rhombohedral MgTiN₂ in #166 by PBE => conventional cell volume (hexagonal axes) 119.3 Å³, number of formula units Z 3
tetragonal WNi₃ in #139 by PET-OMat-S (machine-learned potential) => cell volume V 95.02 Å³, number of atoms in the cell 8